Calculated properties

Compound	Space group	Case	Functional	Remark	Result
tetragonal NbCoSi	No. 129	-	HSE	-	elastic constant C33 444.5 GPa; elastic constant C44 123.0 GPa; Poisson's ratio (Hill average) 0.254; longitudinal speed of sound in a polycrystal 7.483 km/s; transverse speed of sound in a polycrystal 4.298 km/s; elastic Debye temperature 601.8 K
Mg4RhPtSi2	P-6m2	-	r²SCAN	-	states at Fermi level with spin-orbit coupling 0.16 per eV per atom; cohesive energy with spin-orbit coupling 3.96 eV/atom
triclinic RbCdGeAs2	No. 2	-	r²SCAN+rVV10	-	elastic constant (C11) 35.9 GPa; elastic constant (C12) 16.2 GPa; elastic constant (C13) 17.3 GPa; elastic constant (C22) 56.8 GPa; elastic constant (C23) 17.3 GPa; elastic constant (C33) 81.7 GPa
monoclinic Li3Ba2TaN4	No. 15	p-type carriers	HSE06+SOC	-	Seebeck coefficient at 600 K (doping 1e+18 per cm³) 789 μV/K; Seebeck coefficient at 600 K (doping 1e+19 per cm³) 591 μV/K; Seebeck coefficient at 600 K (doping 1e+20 per cm³) 392 μV/K; Seebeck coefficient at 600 K (doping 1e+21 per cm³) 194 μV/K
orthorhombic Mg2Zr3NiIr2Al	No. 38	-	r²SCAN	-	elastic constant (C11) 144 GPa; elastic constant (C12) 117 GPa; elastic constant (C13) 123 GPa; elastic constant (C22) 202 GPa; elastic constant (C23) 88.0 GPa; elastic constant (C33) 174 GPa
tetragonal ZnSnAs2(100)/cubic CuI(100) heterojunction, fit 2	-	-	r²SCAN+rVV10	not checked against measurements	valence offset (film less substrate) -0.54 eV; conduction offset (film less substrate) -1.80 eV
Zr2Co2Si	Cmmm	-	r²SCAN+SOC	-	orbital moments (spins along c, Co) 0.040 μB; orbital moments (spins along b, Co) 0.040 μB
hexagonal CaIr6Ge3Si	No. 187	-	r²SCAN	-	energy of formation -0.58 eV per atom
tetragonal HfZr2Ni4Bi2Sb2	No. 121	-	r²SCAN	-	rms displacement along one axis at 298 K (Hf) 0.066 Å; rms displacement along one axis at 298 K (Zr) 0.065 Å; rms displacement along one axis at 298 K (Ni) 0.072 Å; rms displacement along one axis at 298 K (Bi) 0.074 Å; rms displacement along one axis at 298 K (Sb) 0.069 Å
triclinic Na2H4Te2O7	No. 2	-	r²SCAN	-	static permittivity 10.0
trigonal BaHfRuO6	No. 149	-	r²SCAN	-	site moments (Ru) 1.06 μB
tetragonal CsBr2F11	No. 140	-	r²SCAN	-	distance to the next valence band 0.00 eV
monoclinic Tl2NdPmSe4	No. 10	-	r²SCAN+rVV10	-	electron density of states mass 1.7 m_e; effective density of conduction states at 300 K 5.7e+19 per cm³; distance to the next conduction band 0.02 eV; hole mass 0.29 m_e; hole density of states mass 0.29 m_e; effective density of valence states at 300 K 3.9e+18 per cm³
Sr2NiZn2	C2/m	-	r²SCAN	metallic, and in good metals electrons carry most of the heat	bulk over shear modulus 2.52; longitudinal sound speed 3.33 km/s; transverse sound speed 1.70 km/s; mean sound speed 1.90 km/s; Debye temperature 192 K; minimum lattice thermal conductivity 0.43 W/(m K)
monoclinic TlHSeO4	No. 11	-	r²SCAN	-	mean electron mass 0.64 electron masses
orthorhombic Ca2AuSn	No. 38	Mössbauer hyperfine parameters of 119Sn	r²SCAN	-	isomer shift against CaSnO3 or SnO2 (Sn) 2.03 mm/s; quadrupole splitting (Sn) -1.61 mm/s; field gradient Vzz (Sn) 19.1 ×10²¹ V/m²; field gradient's asymmetry (Sn) 0.32
BiTeI/MoS2 bilayer	-	-	HSE06 with r²SCAN's spin-orbit shift	-	calculated lower sheet's gap 2.07 eV
Sc3Se2S2	C2/m	+3% biaxial strain in the (001) plane	HISS+SOC	-	density of states within about 0.2 eV of the Fermi level 0.231 states/eV per atom; energy relative to the unstrained cell 17.86 meV/atom; mean in-plane stress, positive in tension 4.256 GPa
tetragonal Hf4MnCu	No. 123	-	r²SCAN	-	quadrupole coupling size (Cu) 19.7 MHz; highest NQR line (Cu) 9.84 MHz
rhombohedral GaS	No. 160	-	TASK	-	calculated excess of the least direct gap over the band gap in TASK 0.43 eV
rhombohedral Ca3Y5Se8	No. 166	-	r²SCAN	-	absorption of a small sphere in water (400 to 700 nm) 23 μm²/μm³; absorption of a small sphere in water (700 to 1350 nm) 27 μm²/μm³
tetragonal TiVAu	No. 129	-	r²SCAN	-	absorption of a small sphere in water (400 to 700 nm) 9.3 μm²/μm³; absorption of a small sphere in water (700 to 1350 nm) 3.6 μm²/μm³
orthorhombic Ra2PbSe3	No. 71	-	r²SCAN+rVV10 shifted to the HSE06 gap	-	refractive index at long wavelengths 2.59; electronic permittivity 6.70; refractive index at 589 nm 2.92; birefringence at long wavelengths 0.145; birefringence at 589 nm 0.437; onset of direct absorption at 1 per μm 2.51 eV
trigonal TmAcWO6	No. 149	Zr on the Ac site (ZrAc), defect formation energy minimized over growth conditions	r²SCAN with HSE06 band edges	further charges may be stable	formation energy with Fermi level in mid gap 1.50 eV